DFT results

- MgZn<sub>3</sub>S<sub>4</sub> [I-42m], chlorine dopant on a sulfur site (ClS), 1 in 16: hybrid DFT (HSE06) calculated gap between filled and empty levels 0.000 eV
- potassium hexafluoropalladate(IV) [P-3m1], neutral native palladium interstitial (Pd<sub>i</sub>), 27-atom cell: HISS calculated gap between filled and empty levels 2.442 eV